Computed values

* Sc2AgHg in Fm-3m, cubic: r²SCAN+rVV10 unit cell volume 325.8 Å³, number of formula units Z 4, volume per atom 20.36 Å³
* As2RuFeO6 in R3m, rhombohedral: GGA-PBEsol (remark: doubtful) volume of the unit cell (hexagonal axes, Z = 3) 386.6 Å³